crystal	symmetry	case	theory	result
PrRuGe	P4/nmm	-	r²SCAN	energy above hull 0.0 meV/atom; states at Fermi level 0.74 per eV per atom; unenhanced Sommerfeld coefficient 5.25 mJ/(mol K²); density 8.08 g/cm³
YMg14Nb	Amm2	-	r²SCAN	energy above hull 98 meV/atom; cohesive energy 2.08 eV/atom; states at Fermi level 0.45 per eV per atom; unenhanced Sommerfeld coefficient 17.0 mJ/(mol K²); density 2.36 g/cm³
MnSn$_2$Y$_6$	-	(10-10)-oriented film, slab thickness of about 14 Å, indexed in the ordered cell, Sn atoms nearest the surface replaced with Pb	PBEsol+DMFT	electronic heat capacity coefficient γ 25.110 mJ/(mol K²)
K$_2$O$_{19}$Si$_8$Zn$_2$	C2, no. 5	-	r²SCAN	isochoric heat capacity (50 K) 96 J/(mol K); isochoric heat capacity (100 K) 220 J/(mol K); isochoric heat capacity (200 K) 391 J/(mol K); isochoric heat capacity (298 K) 502 J/(mol K); isochoric heat capacity (600 K) 663 J/(mol K); isochoric heat capacity (1000 K) 728 J/(mol K)
Rh$_5$V	-	(010)-oriented film, approximately 11 Å thick, with Ir on the outermost Rh sites	PBEsol+DMFT	electronic heat capacity coefficient γ 13.536 mJ/(mol K²)
SrRhTeO6	P-31c	-	r²SCAN	vibrational entropy (50 K) 13.5 J/(mol K); vibrational entropy (100 K) 45.9 J/(mol K); vibrational entropy (200 K) 114.3 J/(mol K); vibrational entropy (298 K) 173.7 J/(mol K); vibrational entropy (600 K) 306.9 J/(mol K); vibrational entropy (1000 K) 415.8 J/(mol K)
ordered Hf$_{0.75}$Zr$_{0.25}$N	Pm-3m, no. 221	-	a learned potential, quasi-harmonic to first order, at constant pressure, on a structure that the potential relaxed and DFT didn't	heat capacity at constant pressure at 300 K by a learned potential 39.6 J/(mol K)
Ni$_3$RuV$_2$	Cmmm, no. 65	-	r²SCAN	energy above hull 77 meV/atom; cohesive energy 5.11 eV/atom; states at Fermi level 0.90 per eV per atom; unenhanced Sommerfeld coefficient 12.72 mJ/(mol K²); density 8.92 g/cm³
HgNi	Pm-3m, no. 221	-	PBEsol+DMFT	electronic heat capacity coefficient γ 4.070 mJ/(mol K²)
Ir$_2$Mg$_2$Zn$_3$	C2/m, no. 12	-	r²SCAN	energy above hull 53 meV/atom; cohesive energy 3.47 eV/atom; states at Fermi level 0.23 per eV per atom; unenhanced Sommerfeld coefficient 3.85 mJ/(mol K²); density 10.18 g/cm³; formation energy with spin-orbit coupling -0.304 eV/atom
Au$_2$Mg$_5$Pt	Pbam, no. 55	-	r²SCAN	energy above hull 32 meV/atom; cohesive energy 3.23 eV/atom; states at Fermi level 0.33 per eV per atom; unenhanced Sommerfeld coefficient 6.24 mJ/(mol K²); density 8.24 g/cm³; formation energy with spin-orbit coupling -0.588 eV/atom
CV$_2$Zr	Cmcm, no. 63	-	PBEsol+DMFT	electronic heat capacity coefficient γ 7.660 mJ/(mol K²)
NiRhSb$_2$Ti$_2$	R3m, no. 160	-	PBEsol+DMFT	electronic heat capacity coefficient γ 14.814 mJ/(mol K²)
B$_2$Co$_7$La$_3$	C2/m, no. 12	-	r²SCAN	energy above hull 119 meV/atom; cohesive energy 4.86 eV/atom; states at Fermi level 0.57 per eV per atom; unenhanced Sommerfeld coefficient 16.3 mJ/(mol K²); density 8.32 g/cm³
AuP$_3$	Pmmn, no. 59	-	r²SCAN	energy above hull 99 meV/atom; cohesive energy 3.40 eV/atom; states at Fermi level 0.21 per eV per atom; unenhanced Sommerfeld coefficient 1.96 mJ/(mol K²); density 6.21 g/cm³; formation energy with spin-orbit coupling -0.021 eV/atom
CrO$_8$S$_2$	C2/m, no. 12	-	r2SCAN+U+rVV10	energy above hull 120 meV/atom; states at Fermi level 0.20 per eV per atom; unenhanced Sommerfeld coefficient 5.2 mJ/(mol K²); density 2.99 g/cm³
In$_3$IrMg$_3$Rh$_2$	P-62m, no. 189	-	r²SCAN	energy above hull 75 meV/atom; cohesive energy 3.77 eV/atom; states at Fermi level 0.44 per eV per atom; unenhanced Sommerfeld coefficient 9.36 mJ/(mol K²); density 8.62 g/cm³; formation energy with spin-orbit coupling -0.401 eV/atom
C$_8$H$_{24}$Br$_3$N$_4$O$_4$Pd	C2, no. 5	-	r2SCAN+rVV10	energy above hull 160 meV/atom; cohesive energy 3.99 eV/atom; states at Fermi level 0.009 per eV per atom; unenhanced Sommerfeld coefficient 0.9 mJ/(mol K²); density 2.37 g/cm³
GeMoV$_6$	Cmmm, no. 65	-	r²SCAN	energy above hull 41 meV/atom; cohesive energy 4.89 eV/atom; states at Fermi level 0.87 per eV per atom; unenhanced Sommerfeld coefficient 16.48 mJ/(mol K²); density 7.27 g/cm³
ZrVSnS6	P3m1	-	PBEsol+DMFT	electronic heat capacity coefficient γ 50.643 mJ/(mol K²)
HfSe$_6$TiV	Cm, no. 8	uniaxially strained by +3% along [010]	PBEsol+DMFT	electronic heat capacity coefficient γ 49.356 mJ/(mol K²)
Sc2ZrZn5	Amm2	-	r²SCAN	energy above hull 82 meV/atom; cohesive energy 2.95 eV/atom; states at Fermi level 0.54 per eV per atom; unenhanced Sommerfeld coefficient 10.24 mJ/(mol K²); density 6.10 g/cm³
Ge$_8$Ni$_7$Pt	P-1, no. 2	-	r2SCAN, harmonic, at constant volume	harmonic heat capacity at 298 K by r2SCAN 373 J/(mol K)
CrRu5	Cmmm	-	PBEsol+DMFT	electronic heat capacity coefficient γ 22.362 mJ/(mol K²)